Calculated properties

r2SCAN with HSE06 band edges gives Eu on Sr's site in SrMg3SiN4 (space group I41/a) a zero phonon line (electron capture at charge +1) of 2.29 eV, a relaxation energy (electron capture at charge +1) of 0.49 eV, a mean phonon energy (electron capture at charge +1) of 64 meV, a lower bound on the Huang Rhys factor (electron capture at charge +1) of 7.7, a classical barrier to nonradiative capture (electron capture at charge +1) of 1.65 eV and an emission peak if radiative (electron capture at charge +1) of 1.80 eV.

DFT-HSE06 gives Sb(Ge) in Ge3O8Si (space group P3221) (site 3a at 0.27 0 2/3) a zero phonon line (hole capture at charge 0) of 3.80 eV, a relaxation energy (hole capture at charge 0) of 1.67 eV, a mean phonon energy (hole capture at charge 0) of 70 meV, a classical barrier to nonradiative capture (hole capture at charge 0) of 0.68 eV, an emission peak if radiative (hole capture at charge 0) of 2.13 eV and an emission width at 300 K (hole capture at charge 0) of 0.86 eV.

DD-RSH-CAM gives Ca(B) in h-BN (space group P63/mmc) a zero phonon line (electron capture at charge 0) of 3.73 eV, a relaxation energy (electron capture at charge 0) of 0.80 eV, an emission peak if radiative (electron capture at charge 0) of 2.93 eV and an emission width at 300 K (electron capture at charge 0) of 0.75 eV.

DD-RSH-CAM gives P(S) in 1T-HfS2 a zero phonon line (electron capture at charge 0) of 1.38 eV, a relaxation energy (electron capture at charge 0) of 0.50 eV, a mean phonon energy (electron capture at charge 0) of 27 meV, a lower bound on the Huang Rhys factor (electron capture at charge 0) of 18.8, a classical barrier to nonradiative capture (electron capture at charge 0) of 0.39 eV and an emission peak if radiative (electron capture at charge 0) of 0.88 eV.